| Crystal | Symmetry | Method | Result |
|---|---|---|---|
| Zr3Si3N8 | No. 6 | PBE | cell volume 193.5 Å³; number of formula units Z 1 |
| ZrTi2InC | No. 123 | r²SCAN | conventional cell volume (Z = 1) 82.53 Å³; volume per atom 16.51 Å³ |
| CdZn5Te6 | No. 156 | r²SCAN | cell volume V 355.8 Å³; number of formula units Z 1 |
| EuGd2O4Cl | No. 119 | r²SCAN | cell volume V (Z = 2) 294.6 Å³; volume per atom 18.41 Å³ |
| Heusler ScCu2Ga | - | r²SCAN | volume of the conventional unit cell 230.5 Å³; number of atoms in the cell 16 |
| Cs2SbICl5 | No. 65 | HSEsol | volume of the unit cell (36 atoms) 1212 Å³ |
| hexagonal diamond Si | - | r²SCAN | volume of the conventional unit cell 80.66 Å³; number of atoms in the cell 4 |
| CoPdCu | No. 44 | MACE-MPA-0 (machine-learned potential) | unit cell volume 77.99 Å³; number of atoms in the cell 6; volume per atom 13.00 Å³ |
| Li2In2SiS6 | No. 9 | HSE06 | unit cell volume 988.7 Å³; number of atoms in the cell 44 |
| Si5Ge6C | P3m1 | PET-OMAD-S (machine-learned potential) | volume of the unit cell (12 atoms) 236.3 Å³; volume per atom 19.70 Å³ |
| Ti2TcAl | Fm-3m | r²SCAN | cell volume 245.3 Å³; number of formula units Z 4 |
| BaNi2Si | Pmmn | PBEsol | volume of the conventional unit cell 155.1 Å³; number of formula units Z 2 |
| MgMoMn2B4 | Pmmm | r²SCAN | volume of the unit cell 76.56 Å³; number of atoms in the cell 8 |
| BaHfP2 | No. 12 | HISS | unit cell volume (Z = 2) 195.9 Å³; volume per atom 24.49 Å³ |
| sinoite (Si2N2O) | - | PBEsol | volume of the unit cell 239.5 Å³; number of formula units Z 4 |
| CuAu2VTe4 | No. 111 | r2SCAN+rVV10 | unit cell volume (8 atoms) 222.6 Å³ |
| Ge8Te7S | R3m | r2SCAN+rVV10 | volume of the conventional unit cell (hexagonal axes, 48 atoms) 1274 Å³ |
| CSe | No. 62 | rVV10 | unit-cell volume (8 atoms) 204.6 Å³ |
| PtCo2RuAl4 | No. 139 | r²SCAN | cell volume V 402.3 Å³; number of formula units Z 4; volume per atom 12.57 Å³ |
| KNiVF5 | No. 12 | r2SCAN+rVV10 | unit cell volume 404.5 Å³; number of atoms in the cell 32 |
| RbMgInF4 | No. 107 | PBEsol | cell volume V 228.2 Å³; number of formula units Z 2 |
| C3H5N9O3 | P21 | r2SCAN+rVV10 | unit cell volume (Z = 2) 381.2 Å³ |
| cinnabar-type HgTe | - | revPBE | conventional cell volume (6 atoms) 199.4 Å³; volume per atom 33.24 Å³ |
| Bi2O3 | No. 199 | r2SCANh | conventional cell volume 471.8 Å³; number of atoms in the cell 20 |
| Ca4AsSe2Cl | No. 139 | B1WC | volume of the conventional unit cell 405.4 Å³; number of formula units Z 2 |
| SrCuAgSiSSe3 | P1 | r²SCAN | unit cell volume (8 atoms) 185.8 Å³ |
| Cs2LiSbI6 | Fm-3m | r²SCAN | conventional cell volume (40 atoms) 1732 Å³; volume per atom 43.31 Å³ |
| AgMgVSO3 | P1 | MACE-MPA-0 (machine-learned potential) | cell volume 130.9 Å³; number of formula units Z 1; volume per atom 18.70 Å³ |
| GaAlS3 | No. 155 | r2SCAN+D3(BJ) | unit cell volume (hexagonal axes) 526.2 Å³; number of atoms in the cell 30; volume per atom 17.54 Å³ |
| Sn3CuAu2 | No. 167 | HSE06 | conventional cell volume (hexagonal axes) 781.8 Å³; number of atoms in the cell 36 |
| Cu2CdSnSe3S | No. 8 | r²SCAN | unit cell volume 378.7 Å³; number of formula units Z 2 |
| ScIn7Al24P32 | No. 215 | r2SCANh | volume of the unit cell (Z = 1) 1385 Å³ |